compound	symmetry	method	result
wolframite-type MgWO4(010) surface	-	band alignment in G0W0 (on r2SCAN's bands)	surface electron affinity from one-shot GW 2.97 eV; height of the G0W0 conduction band minimum above the proton reduction level at pH 7 1.05 eV; G0W0 driving force for oxygen evolution at pH 7 3.11 eV; lower of the G0W0 driving forces for HER and OER on the most stable facet at pH 7 1.05 eV
SrY2O4	Cmcm, No. 63	DFT-r2SCAN	bulk modulus 128 GPa
RbLiSnS2	C2/m	r2SCAN+rVV10	Rb 4p electron count per atom (filled states) 6.0; centroid of the occupied Rb 4p PDOS (E_VBM = 0) -10.94 eV; Sn 5s electron count per atom (filled states) 1.7; centroid of the occupied Sn 5s PDOS (E_VBM = 0) -5.60 eV; Sn 5p electron count per atom (filled states) 2.0; S 3p electron count per atom (filled states) 5.0
SrGaBi	Pnma, No. 62	r2SCAN+rVV10	shear modulus G 16.7 GPa; Young's modulus 43.2 GPa; ν 0.29; ρ 6.40 g cm⁻³; incompressibility K 34.9 GPa; universal anisotropy factor A_U 0.79
Rb3Np(PO4)2	C2/m, No. 12	DFT-r2SCAN	computed E_g^dir 1.73 eV; computed E_g^SOC 1.69 eV
Rb4K3LiBr8	R-3m	r2SCAN+rVV10	electron DOS mass m_de 0.39 mₑ; effective density of states in the conduction band at room temperature 6.1e+18 cm⁻³; spacing of the two lowest CBs 1.12 eV; hole effective mass m_h* 3.3 mₑ; m_dh* 5.1 mₑ; N_v at room temperature 2.9e+20 cm⁻³
CsNaTl2Br8	I-4, No. 82	r2SCAN+rVV10 shifted to the HSE06 gap	computed energy difference ΔE (absorption onset minus band gap) 0.04 eV; absorption threshold for vertical transitions at α = 10 μm⁻¹ 3.10 eV; direct optical absorption coefficient α at λ = 589 nm 0.00 per μm; photovoltaic efficiency limit of a 0.5 μm film from direct optical transitions 9.1 %
AgCuCdSiSe4	I-4, No. 82	DFT-r2SCAN	dimensionless Fröhlich coupling strength for electrons 0.280; electron polaron binding energy E_p 6.4 meV; polaron-renormalized electron effective mass 0.11 mₑ; hole Fröhlich parameter α_h 0.679; stabilisation energy of the hole polaron 16 meV; polaron mass for holes 0.81 mₑ